Simulation summary

With PBEsol, we obtain for trigonal Sc2Zr3N4 (No. 164) a conventional cell volume of 115.5 Å³ and a number of formula units Z of 1.
Calculations on orthorhombic NbPd2Ge3 (No. 26) with r²SCAN yield a conventional cell volume of 196.9 Å³, a number of formula units Z of 2 and a volume per atom of 16.41 Å³.
With PBE, we obtain for cubic HfCo2 (No. 227) a conventional cell volume of 324.2 Å³ and a number of formula units Z of 8.
With r²SCAN+rVV10, we obtain for wurtzite cadmium selenide a conventional cell volume (Z = 2) of 113.7 Å³ and a volume per atom of 28.42 Å³.